DFT results

Compound  Space group  Functional  Eg^dir − Eg (DD-r2SCANH) [eV]
defect chalcopyrite ZnGa2S4  I-4  DD-r2SCANH with spin-orbit coupling  0.00
intermetallic OsGa3  P42/mnm, #136  DD-r2SCANH with spin-orbit coupling  0.25
Ga2H4MnO10Rb3  P2, #3  DD-r2SCANH with spin-orbit coupling  0.00
rutile GeO2  P42/mnm  DD-r2SCANH with spin-orbit coupling  0.00
silver tin selenide Ag2SnSe3  Cc, #9  DD-r2SCANH with spin-orbit coupling  0.05